DFT results

[r2SCAN] ordered Sc0.125Al0.875N (Cm), N 1s core level, reference: TiN, in space group 225: EB measured from E_VBM = 394.56 eV, binding energy shift ΔEB = -2.61 eV, initial-state core-level shift = -4.04 eV, final-state relaxation component of ΔBE = 1.43 eV
[r2SCAN] BaSiO3 (P212121), O 1s core level, reference: IrO2, in space group 136: EB measured from E_VBM = 528.66 eV, binding energy shift ΔEB = -1.34 eV, initial-state core-level shift = -3.94 eV, final-state relaxation component of ΔBE = 2.60 eV
[r2SCAN] Bi2O2Te (I4/mmm), O 1s core level, reference: IrO2, in space group 136: EB measured from E_VBM = 529.57 eV, binding energy shift ΔEB = -0.43 eV, initial-state core-level shift = -0.71 eV, final-state relaxation component of ΔBE = 0.28 eV
[r2SCAN] AgAlTe2 (I-42d), Al 2p core level, reference: aluminium, in space group 225: EB measured from E_VBM = 73.51 eV, binding energy shift ΔEB = 0.81 eV, initial-state core-level shift = 0.26 eV, final-state relaxation component of ΔBE = 0.55 eV
[r2SCAN] Al2CaO4-II, Ca 2p core level, reference: calcium, in space group 225: EB measured from E_VBM = 344.42 eV, binding energy shift ΔEB = -1.78 eV, initial-state core-level shift = -4.80 eV, final-state relaxation component of ΔBE = 3.02 eV
[r2SCAN] chalcopyrite InAgTe2, In 3d core level, reference: indium, in space group 139: EB measured from E_VBM = 444.48 eV, binding energy shift ΔEB = 0.58 eV, initial-state core-level shift = 0.03 eV, final-state relaxation component of ΔBE = 0.55 eV
[r2SCAN] β-TeO2 (Pbca), O 1s core level, reference: IrO2, in space group 136: EB measured from E_VBM = 528.98 eV, binding energy shift ΔEB = -1.02 eV, initial-state core-level shift = -2.27 eV, final-state relaxation component of ΔBE = 1.25 eV
[HSE06] strontium aluminum oxide SrAl4O7 (C2/c), Sr 3d5/2 core level: EB measured from E_VBM = 129.89 eV
[HSE06] sodium calcium vanadium fluoride NaCaVF6 (P42nm), Na 1s core level: EB measured from E_VBM = 1068.34 eV
[r2SCAN] ordered Hf0.875Zr0.125O2 (I-4m2), Zr 3d core level, reference: zirconium, in space group 194: EB measured from E_VBM = 179.55 eV, binding energy shift ΔEB = 0.75 eV, initial-state core-level shift = -1.35 eV, final-state relaxation component of ΔBE = 2.10 eV
[r²SCAN+U] calcium chromium niobium oxide Ca2CrNbO6 (P21/c), Nb 3d5/2 core level: EB measured from E_VBM = 205.54 eV
[r2SCAN] ScCrO3 (Pnma), O 1s core level, reference: IrO2, in space group 136: EB measured from E_VBM = 529.32 eV, binding energy shift ΔEB = -0.68 eV, initial-state core-level shift = -2.01 eV, final-state relaxation component of ΔBE = 1.33 eV
[HSE06] half-Heusler SnNiTh, Th 4f7/2 core level: EB measured from E_VBM = 330.51 eV
[HSE06] pyrochlore Ru2Y2O7, Ru 3d5/2 core level: EB measured from E_VBM = 279.64 eV
[HSE06] α-AlCaF5 (C2/c), Al 2p3/2 core level: EB measured from E_VBM = 70.46 eV
[HSE06] zinc tin oxide Zn2SnO4 (P4122), Sn 3d5/2 core level: EB measured from E_VBM = 481.06 eV